DFT results

r2SCAN run on Mg2Mn2C3 (space group C2/m) finished: magnetic moment = 0.00 μB/formula unit
r2SCAN+rVV10 run on tetragonal AuBrI₂ (space group I4/mcm) finished: net magnetic moment = 0.00 μB per formula unit
r2SCAN run on cubic MnFeN₂ (manganese iron nitride) (space group F-43m) finished: total spin moment per formula unit = 0.00 μB
r2SCAN run on orthorhombic MnPd₂Cu₂Au intermetallic (space group Pmc2₁) finished: net magnetic moment = 0.00 μB/formula unit
r2SCAN run on monoclinic Na₃Cr₂PaS₆ (sodium chromium protactinium sulfide) (space group C2/m) finished: net magnetic moment = 8.00 μB per formula unit
r2SCAN run on TiWB2 (space group Pmma) finished: total moment μ_tot = 0.00 μB per formula unit
r2SCAN run on hexagonal Zr₆AlTe₂ (zirconium aluminum telluride) (space group P-62m) finished: magnetic moment = 0.00 μB/formula unit
r2SCAN run on orthorhombic perovskite CaCoO3 (space group Pnma) finished: magnetic moment per formula unit = 0.00 μB